First-principles data

Task: estimate the r²SCAN result for MgNiSi3 (No. 65).
Answer: zz component of the Mg electric-field-gradient tensor in its principal axis system 0.67 ×10²¹ V/m², electric field gradient asymmetry η at the magnesium nucleus 0.11, magnitude of the Mg quadrupole coupling constant 3.24 MHz, highest Mg NQR frequency 0.968 MHz, zz component of the Ni electric-field-gradient tensor in its principal axis system -2.60 ×10²¹ V/m² and electric field gradient asymmetry η at the nickel nucleus 0.04

Q: What does r²SCAN+rVV10 give for BiMo2O7(O3) (No. 11)?
A: The zz component of the Bi electric-field-gradient tensor in its principal axis system is -22.3 ×10²¹ V/m², the electric field gradient asymmetry η at the bismuth nucleus is 0.36, the magnitude of the Bi quadrupole coupling constant is 228 MHz, the highest Bi NQR frequency is 37.6 MHz, the zz component of the Mo electric-field-gradient tensor in its principal axis system is -10.1 ×10²¹ V/m² and the electric field gradient asymmetry η at the molybdenum nucleus is 0.95.

Q: What does r²SCAN give for CaNbF6 (No. 2)?
A: The zz component of the Ca electric-field-gradient tensor in its principal axis system is 0.198 ×10²¹ V/m², the electric field gradient asymmetry η at the calcium nucleus is 0.04, the magnitude of the Ca quadrupole coupling constant is 0.195 MHz, the highest Ca NQR frequency is 0.042 MHz, the zz component of the Nb electric-field-gradient tensor in its principal axis system is -13.7 ×10²¹ V/m² and the electric field gradient asymmetry η at the niobium nucleus is 0.02.

Q: What does r²SCAN give for rubidium-intercalated graphite (RbC8)?
A: The zz component of the Rb electric-field-gradient tensor in its principal axis system is -7.46 ×10²¹ V/m², the electric field gradient asymmetry η at the rubidium nucleus is 0.03, the magnitude of the Rb quadrupole coupling constant is 24.1 MHz and the highest Rb NQR frequency is 12.1 MHz.

Task: estimate the r²SCAN result for CuAu3Zn (No. 15).
Answer: zz component of the Cu electric-field-gradient tensor in its principal axis system -0.89 ×10²¹ V/m², electric field gradient asymmetry η at the copper nucleus 0.16, magnitude of the Cu quadrupole coupling constant 4.76 MHz, highest Cu NQR frequency 2.39 MHz, zz component of the Zn electric-field-gradient tensor in its principal axis system 1.37 ×10²¹ V/m² and electric field gradient asymmetry η at the zinc nucleus 0.63

Task: estimate the r²SCAN result for Hf3Pd2Zn3 (No. 189).
Answer: zz component of the Hf electric-field-gradient tensor in its principal axis system 20.3 ×10²¹ V/m², electric field gradient asymmetry η at the hafnium nucleus 0.40, magnitude of the Hf quadrupole coupling constant 1658 MHz, highest Hf NQR frequency 350 MHz, zz component of the Pd electric-field-gradient tensor in its principal axis system 7.85 ×10²¹ V/m² and electric field gradient asymmetry η at the palladium nucleus 0.00

Task: estimate the r²SCAN+rVV10 result for C5H5ClN2 (No. 14).
Answer: zz component of the Cl electric-field-gradient tensor in its principal axis system 34.3 ×10²¹ V/m², electric field gradient asymmetry η at the chlorine nucleus 0.10, magnitude of the Cl quadrupole coupling constant 67.8 MHz and highest Cl NQR frequency 33.9 MHz

Task: estimate the r²SCAN result for SrPt2CuAl (I-4m2).
Answer: zz component of the Sr electric-field-gradient tensor in its principal axis system 5.41 ×10²¹ V/m², electric field gradient asymmetry η at the strontium nucleus 0.00, magnitude of the Sr quadrupole coupling constant 39.9 MHz, highest Sr NQR frequency 6.65 MHz, zz component of the Cu electric-field-gradient tensor in its principal axis system -0.87 ×10²¹ V/m² and electric field gradient asymmetry η at the copper nucleus 0.00

Q: What does r²SCAN give for Sc6RuRh (No. 139)?
A: The zz component of the Ru electric-field-gradient tensor in its principal axis system is 0.34 ×10²¹ V/m², the electric field gradient asymmetry η at the ruthenium nucleus is 0.00, the magnitude of the Ru quadrupole coupling constant is 3.82 MHz, the highest Ru NQR frequency is 1.15 MHz, the zz component of the Rh electric-field-gradient tensor in its principal axis system is 3.40 ×10²¹ V/m² and the electric field gradient asymmetry η at the rhodium nucleus is 0.00.

Task: estimate the r²SCAN+rVV10 result for Tl3Er2YSe6 (No. 12).
Answer: zz component of the Y electric-field-gradient tensor in its principal axis system 0.94 ×10²¹ V/m² and electric field gradient asymmetry η at the yttrium nucleus 0.21

Task: estimate the r²SCAN result for KZnP (P63/mmc).
Answer: zz component of the K electric-field-gradient tensor in its principal axis system -1.91 ×10²¹ V/m², electric field gradient asymmetry η at the potassium nucleus 0.00, magnitude of the K quadrupole coupling constant 2.79 MHz, highest K NQR frequency 1.40 MHz, zz component of the Zn electric-field-gradient tensor in its principal axis system 14.4 ×10²¹ V/m² and electric field gradient asymmetry η at the zinc nucleus 0.00

Q: What does r²SCAN give for Hf2Mn3Si (C2/m)?
A: The zz component of the Hf electric-field-gradient tensor in its principal axis system is -7.88 ×10²¹ V/m², the electric field gradient asymmetry η at the hafnium nucleus is 0.23, the magnitude of the Hf quadrupole coupling constant is 642 MHz, the highest Hf NQR frequency is 137 MHz, the zz component of the Si electric-field-gradient tensor in its principal axis system is -1.45 ×10²¹ V/m² and the electric field gradient asymmetry η at the silicon nucleus is 1.